AlMo₇ (P4/mmm) by SCAN+rVV10 => unit cell volume 123.0 Å³, number of formula units Z 1, volume per atom 15.38 Å³
HgMnO₃ (P1̄) by r²SCAN+U => unit cell volume (10 atoms) 119.8 Å³
Cu₂HgSnTeSe₃ (Cm) by DFT (PBEsol) => volume of the conventional unit cell 406.5 Å³, number of atoms in the cell 16, volume per atom 25.41 Å³
Ru₂CoAl₃ (P4/mmm) by PET-OMat-S (machine-learned potential) => unit cell volume 77.86 Å³, number of formula units Z 1, volume per atom 12.98 Å³
Ti₂Co₃In (P3̄m1) by r2SCAN meta-GGA => volume of the unit cell (Z = 2) 164.4 Å³, volume per atom 13.70 Å³
cubic calcium hafnate by DFT (PBEsol) => volume of the conventional unit cell (Z = 1) 67.03 Å³
LiAg₃Pb₄Te₄F₄ (I4̄2m) by PET-MAD-S 1.6 (machine-learned potential) => cell volume V (Z = 2) 724.3 Å³, volume per atom 22.64 Å³
A15 Nb₃Pb by DFT (PBE) => volume of the unit cell 154.1 Å³, number of atoms in the cell 8
CaSnS2 (P4/mmm) by HSE06 hybrid DFT => volume of the conventional unit cell (Z = 1) 95.64 Å³, volume per atom 23.91 Å³
Nb₄CoPt₃Ge₄ (Pm) by r2SCAN meta-GGA => unit-cell volume 185.8 Å³, number of formula units Z 1
YNiSb (F-43m) by PBE0 => volume of the unit cell 251.9 Å³, number of atoms in the cell 12
Pb₅SeS₄ (I4/mmm) by r²SCAN+rVV10 => volume of the conventional unit cell (20 atoms) 535.6 Å³
anti-Ruddlesden–Popper Ca₄As₂O by SevenNet-l3i5+D3(BJ) (machine-learned potential) => volume of the unit cell 309.8 Å³, number of atoms in the cell 14
Mn₃Co₃Ga₂N₂ (Pmmm) by PET-OMat-S (machine-learned potential) => cell volume V (10 atoms) 106.3 Å³, volume per atom 10.63 Å³
HfTaN₂ (P4/mmm) by r2SCAN meta-GGA => cell volume 44.20 Å³, number of formula units Z 1
germanium disulfide (P3₂21) by DFT (PBEsol) => cell volume V (Z = 3) 204.3 Å³, volume per atom 22.70 Å³
MnP-type NiSi (Pnma) by GFN1-xTB (tight binding) (remark: doubtful: it relaxed to a cell whose proportions differ from the given one's by over 8%) => cell volume V (8 atoms) 111.3 Å³
ZrNbSe₂Te₂ (P2/m) by r²SCAN+D3(BJ) => cell volume (6 atoms) 156.1 Å³
La₄Pb₂O (I4/mmm) by DFT (PBEsol) => conventional cell volume (14 atoms) 407.1 Å³, volume per atom 29.08 Å³
KBi2 (Fd-3m) by r2SCAN meta-GGA => cell volume V 868.9 Å³, number of atoms in the cell 24, volume per atom 36.20 Å³
Y₂RuSi (Amm2) by r2SCAN meta-GGA => volume of the unit cell 175.4 Å³, number of formula units Z 2
TaNb₃P₄ (C2/m) by DFT (PBEsol) => unit-cell volume 254.6 Å³, number of formula units Z 2
ScMg₂ (P6₃/mmc) by r2SCAN meta-GGA => unit cell volume 280.1 Å³, number of atoms in the cell 12
VTiCoSi₂ (I4̄m2) by PET-OMat-S (machine-learned potential) => conventional cell volume (Z = 2) 141.3 Å³